{"formula": "BaZr(IO3)6", "sg": "No. 2", "xc": "r2SCAN", "electron effective mass at 15° from the b axis [m_0]": 1.2, "me* at 18° from the ab-plane normal [m_0]": 2.2, "effective electron mass at 9° to the a direction [m_0]": 10}
{"formula": "Bi2Sn2Te5", "sg": "No. 164", "xc": "r2SCAN+rVV10", "me* (∥ ab) [m_0]": 0.16, "c-axis electron effective mass [m_0]": 0.65}
{"formula": "K3HBr2", "sg": "P-3m1", "xc": "r2SCAN+rVV10", "me* (∥ ab) [m_0]": 0.48, "c-axis electron effective mass [m_0]": 0.38}
{"formula": "Li2IBr·2H2O", "sg": "No. 25", "xc": "r2SCAN+rVV10", "c-axis electron effective mass [m_0]": 0.34, "electron effective mass along the b axis [m_0]": 0.37, "electron effective mass along a [m_0]": 0.49}
{"formula": "Tl2SnO3", "sg": "No. 62", "xc": "r2SCAN", "electron effective mass along the b axis [m_0]": 0.32, "c-axis electron effective mass [m_0]": 0.33, "electron effective mass along a [m_0]": 0.35}
{"formula": "NaNiAsO4", "sg": "No. 148", "xc": "r2SCAN+U", "me* (∥ ab) [m_0]": 0.42, "c-axis electron effective mass [m_0]": 0.55}
{"formula": "TlUWO6", "sg": "No. 74", "xc": "r2SCAN+U", "electron effective mass along a [m_0]": 0.67, "c-axis electron effective mass [m_0]": 1.0, "electron effective mass along the b axis [m_0]": 1.9}
{"formula": "KAg2VCl6", "sg": "R3", "xc": "r2SCAN+U+rVV10", "me* (∥ ab) [m_0]": 4.5, "c-axis electron effective mass [m_0]": 22}